DFT results

B2 ZnMn (Pm-3m) was studied in r2SCAN meta-GGA, where its total moment μ_tot equals 0.00 μB per formula unit.
Within r2SCAN meta-GGA, Pd2SrSi2 (I4/mmm) is found to have a net moment per formula unit of 0.00 μB.
Within r2SCAN meta-GGA, Zr6Ir16Si7 (Fm-3m) is found to have a total magnetic moment per formula unit of 0.00 μB.
Within HSE06 hybrid DFT, AcPTe (P21/m) is found to have a magnetic moment per formula unit of 0.00 μB.
Within HSE06 hybrid DFT, GaZn2CuTe4 (I-42m) is found to have a net moment per formula unit of 0.00 μB.
Within r2SCAN+rVV10, Sc3Pd2Bi3 (P3m1) is found to have a net magnetic moment of 0.00 μB/formula unit.
CoVO5As (C2/c) was studied in HSE06 hybrid DFT, where its net moment equals 5.00 μB/formula unit.
Within r2SCAN+rVV10, Fe2Na2Cl9 (P-1) is found to have a net magnetisation per formula unit of 0.00 Bohr magnetons.
Ni2MnZr (Fm-3m) was studied in r2SCAN meta-GGA, where its magnetic moment equals 5.07 μB/formula unit.
Within r2SCAN meta-GGA, RbNa2As (Fm-3m) is found to have a total magnetic moment of 0.00 μB per formula unit.
GaV11 (Immm) was studied in r2SCAN meta-GGA, where its total spin moment per formula unit equals 0.00 μB.
zinc blende manganese monoxide was studied in DFT-LDA (remark: other calculations of this phase find no net moment), where its magnetic moment equals 3.87 μB/formula unit.
Within r2SCAN meta-GGA, Pt2YLu2 (P42/mnm) is found to have a total spin moment per formula unit of 0.00 μB.
Within DFT (PBE), Co2Ru (P-3m1) (remark: not the ground state) is found to have a total spin moment of 2.96 μB per formula unit.
Within HSEsol, HfYBaN3 (C2/c) is found to have a net moment per formula unit of 0.00 μB.
Within DFT (PBEsol), In8Co2AuAg (P422) is found to have a net magnetisation per formula unit of 0.27 Bohr magnetons.